Within PET-OMAD-S (machine-learned potential), monoclinic ZnSbAs₂ (space group Cm) is found to have a lowest optical phonon frequency at Γ (imaginary shown as negative) of 51.92 1/cm.
tetragonal AgYOSe (space group P4/nmm) was studied in MACE-MPA-0 (machine-learned potential), where its lowest optical phonon frequency at Γ (imaginary shown as negative) equals 25.94 1/cm.
Within PET-OMat-S+D3(BJ) (machine-learned potential), trigonal ZnCd₂Mg₃Se₆ (space group P3m1) is found to have a lowest optical phonon frequency at Γ (imaginary shown as negative) of 23.31 1/cm, a Tr(κL)/3 at 300 K of 4.351 W/m·K, a phonon thermal conductivity κph in the plane normal to c at 300 K of 5.141 W/m·K, a lattice thermal conductivity κL along c at 300 K of 2.769 W/m·K and a directionally averaged lattice thermal conductivity at 300 K without isotope scattering of 4.493 W/m·K.
Within DFT-PBEsol, cubic Ga₇Ag (space group Fm3̄m) is found to have a lowest optical phonon frequency at Γ (imaginary shown as negative) of 28.97 1/cm.
rhombohedral AlGa₃P₃Sb (space group R3m) (on the lattice of Ga3AlAs3Sb) was studied in DFT-r2SCAN, where its lowest optical phonon frequency at Γ (imaginary shown as negative) equals 52.20 1/cm.
Within r²SCAN+rVV10, monoclinic SnSTe (space group C2/m) (+1.6% biaxial strain in the (100) plane) is found to have a lowest optical phonon frequency at Γ (imaginary shown as negative) of 60.33 1/cm.
rhombohedral vanadium diboride (VB₂) (space group R3̄m) (-0.8% uniaxial strain along [0001]) was studied in SevenNet-0 (machine-learned potential), where its lowest optical phonon frequency at Γ (imaginary shown as negative) equals 180.6 1/cm.
orthorhombic Y₃CdN (space group Pmmm) was studied in PET-OMat-S (machine-learned potential), where its lowest optical phonon frequency at Γ (imaginary shown as negative) equals 65.98 1/cm.
Within DFT-PBEsol, cubic Rh₃TiB (space group Pm3̄m) is found to have a lowest optical phonon frequency at Γ (imaginary shown as negative) of 79.71 1/cm.
Within DFT (LDA), TiCu2Al (space group Fm-3m) (+1.6% biaxial strain in the (001) plane, other dimensions held) is found to have a lowest optical phonon frequency at Γ (imaginary shown as negative) of 135.4 1/cm.
Within SevenNet-l3i5 (machine-learned potential), cubic AuCaBaP (space group F4̄3m) is found to have a lowest optical phonon frequency at Γ (imaginary shown as negative) of 55.95 1/cm.
trigonal ThNa₂Sb₂ (space group P3̄m1) was studied in DFT-PBEsol, where its lowest optical phonon frequency at Γ (imaginary shown as negative) equals 93.01 1/cm.
Within DFT-PBEsol, tetragonal Zn₂Cu₂La (space group I4/mmm) (+3% biaxial strain in the (110) plane, other dimensions held) is found to have a lowest optical phonon frequency at Γ (imaginary shown as negative) of 84.83 1/cm.
tetragonal Zn₂SSe (space group P4̄m2) was studied in DFT-PBEsol (remark: doubtful: the pseudopotential, basis or grid may have caused an error), where its lowest optical phonon frequency at Γ (imaginary shown as negative) equals 51.21 1/cm.
Within DFT-PBEsol, rhombohedral Al₂Au₂Cd₂Sr (space group R3̄m) is found to have a lowest optical phonon frequency at Γ (imaginary shown as negative) of 48.84 1/cm.
Within DFT-PBEsol, RuN2 (space group Pnnm) is found to have a lowest optical phonon frequency at Γ (imaginary shown as negative) of 196.6 1/cm.
trigonal tellurium (Te) (space group P3₁21) (-1% uniaxial strain along [0001]) was studied in PBEsol+D3(BJ) (remark: doubtful: it relaxed to a cell whose proportions differ from the given one's by over 8%), where its lowest optical phonon frequency at Γ (imaginary shown as negative) equals 73.85 1/cm.
NbMoPd (space group P4/nmm) was studied in DFT-HSE06, where its lowest optical phonon frequency at Γ (imaginary shown as negative) equals 107.9 1/cm.
tetragonal Co₄MoTi₅ (space group P4/mmm) (-1.5% biaxial strain in the (110) plane) was studied in DFT-PBEsol, where its lowest optical phonon frequency at Γ (imaginary shown as negative) equals 56.95 1/cm.
rhombohedral Al₄ZnAs₄S (space group R3m) was studied in DFT-PBEsol, where its lowest optical phonon frequency at Γ (imaginary shown as negative) equals 49.49 1/cm, its mean electronic dielectric constant ε∞ equals 8.849 and its zero-frequency electronic refractive index (directional average) equals 2.975.
orthorhombic AlZnTa₂ (space group Amm2) (+2% biaxial strain in the (001) plane) was studied in DFT-r2SCAN, where its lowest optical phonon frequency at Γ (imaginary shown as negative) equals 73.82 1/cm.
Within MACE-MPA-0 (machine-learned potential), Ti2W3 (space group R-3m) (+3% biaxial strain in the (0001) plane) is found to have a lowest optical phonon frequency at Γ (imaginary shown as negative) of 132.6 1/cm.
hexagonal ZnAgMg (space group P6̄m2) was studied in DFT-r2SCAN, where its lowest optical phonon frequency at Γ (imaginary shown as negative) equals 52.56 1/cm.
hexagonal WMo₃N₄ (space group P6̄m2) (-1.6% uniaxial strain along [11-20]) was studied in DFT-PBEsol, where its lowest optical phonon frequency at Γ (imaginary shown as negative) equals 118.4 1/cm.
WNi4 (space group R-3m) (on the lattice of WPd4) was studied in EAM (force field), where its lowest optical phonon frequency at Γ (imaginary shown as negative) equals 27.58 1/cm.
Within DFT-r2SCAN, LuZnPO (space group R-3m) (-1.6% uniaxial strain along [1-100]) is found to have a lowest optical phonon frequency at Γ (imaginary shown as negative) of 81.74 1/cm.
Within PET-OMat-S (machine-learned potential), rhombohedral CdSn₄STe₄ (space group R3m) is found to have a lowest optical phonon frequency at Γ (imaginary shown as negative) of -27.00 1/cm.
MgB2SeS3 (space group Cm) (+2.25% biaxial strain in the (100) plane) was studied in DFT-PBEsol, where its lowest optical phonon frequency at Γ (imaginary shown as negative) equals 72.06 1/cm.
Within PET-OMat-S (machine-learned potential), orthorhombic PbSi₄C (space group Imm2) is found to have a lowest optical phonon frequency at Γ (imaginary shown as negative) of 80.03 1/cm.
monoclinic Cu₂La₂Mg₂Si₃Ge (space group C2) (on the lattice of Mg2La2Ag2Si3Ge) was studied in DFT-r2SCAN, where its lowest optical phonon frequency at Γ (imaginary shown as negative) equals 73.40 1/cm.
hexagonal SnPt was studied in DFT-r2SCAN, where its lowest optical phonon frequency at Γ (imaginary shown as negative) equals 74.26 1/cm.
orthorhombic Hf₂SnSiO₈ (space group Cmmm) was studied in PET-OMAD-S (machine-learned potential), where its lowest optical phonon frequency at Γ (imaginary shown as negative) equals 74.68 1/cm, its Tr(κL)/3 at 300 K equals 16.09 W/m·K and its directionally averaged lattice thermal conductivity at 300 K without isotope scattering equals 16.26 W/m·K.